optPBE-vdW gives Zn4HgS4Se (Imm2, #44) a unit-cell volume (20 atoms) of 447.7 Å³.